Computed values

- wurtzite BP (space group P6₃mc, no. 186), p-type transport: PBEsol on HSE06 bands + SOC 300 K charge-carrier drift mobility parallel to the a-axis 2200 cm²/(V s), drift mobility along the c axis at 300 K 1700 cm²/(V s)